First-principles data

FrTiVF6 (space group Imma) / r²SCAN+U / valence-band effective DOS at 300 K 2.1e+20 per cm³ / valence-band separation Ev1 − Ev2 within the VBM spin channel 0.17 eV
monoclinic Cs₃EuF₇ (space group Cm, monoclinic) / DFT-r2SCAN / valence-band effective DOS at 300 K 7.6e+20 per cm³ / valence-band separation Ev1 − Ev2 within the VBM spin channel 0.01 eV / depth of the opposite-spin valence-band top below the VBM 0.13 eV
monoclinic NaLiMoF₆ (space group C2/c, monoclinic) / r²SCAN+U / valence-band effective DOS at 300 K 1.7e+21 per cm³ / valence-band separation Ev1 − Ev2 within the VBM spin channel 0.00 eV / depth of the opposite-spin valence-band top below the VBM 2.63 eV
monoclinic PbPaCl₆ (space group C2/m, monoclinic) / r²SCAN+rVV10 / valence-band effective DOS at 300 K 2.7e+21 per cm³ / valence-band separation Ev1 − Ev2 within the VBM spin channel 2.55 eV / depth of the opposite-spin valence-band top below the VBM 2.53 eV
orthorhombic Rb₂CrCl₄ (space group Cmce, orthorhombic) / r²SCAN+U+rVV10 / valence-band effective DOS at 300 K 2.9e+20 per cm³ / valence-band separation Ev1 − Ev2 within the VBM spin channel 0.20 eV / depth of the opposite-spin valence-band top below the VBM 2.64 eV
monoclinic Rb₂PuSe₃ (space group C2/m, monoclinic) / r²SCAN+rVV10 / valence-band effective DOS at 300 K 3.3e+20 per cm³ / valence-band separation Ev1 − Ev2 within the VBM spin channel 0.00 eV / depth of the opposite-spin valence-band top below the VBM 0.37 eV
rhombohedral Li₄Sc₃PuSe₈ (space group R3̄m, rhombohedral) / DFT-r2SCAN / valence-band effective DOS at 300 K 4e+19 per cm³ / valence-band separation Ev1 − Ev2 within the VBM spin channel 0.03 eV / depth of the opposite-spin valence-band top below the VBM 0.95 eV
KCuFeCl5 (space group C2/c) / r²SCAN+U+rVV10 / valence-band effective DOS at 300 K 8.4e+19 per cm³ / valence-band separation Ev1 − Ev2 within the VBM spin channel 0.30 eV / depth of the opposite-spin valence-band top below the VBM 0.38 eV
InNpSnCl6 (space group P-31c) / r²SCAN+rVV10 / valence-band effective DOS at 300 K 1e+21 per cm³ / valence-band separation Ev1 − Ev2 within the VBM spin channel 0.00 eV / depth of the opposite-spin valence-band top below the VBM 0.90 eV
rhombohedral HgIn₂NpCl₆ (space group R3, rhombohedral) / r²SCAN+rVV10 / valence-band effective DOS at 300 K 1.1e+20 per cm³ / valence-band separation Ev1 − Ev2 within the VBM spin channel 0.42 eV / depth of the opposite-spin valence-band top below the VBM 0.09 eV
W2MoSe2S4 (space group P-6m2) / r²SCAN+rVV10 / valence-band effective DOS at 300 K 1.8e+19 per cm³ / splitting of the top two valence bands 0.05 eV
triclinic Na₂LiMnBr₆ (space group P1, triclinic) / r²SCAN+U+rVV10 / valence-band effective DOS at 300 K 6.8e+19 per cm³ / valence-band separation Ev1 − Ev2 within the VBM spin channel 0.25 eV / depth of the opposite-spin valence-band top below the VBM 0.33 eV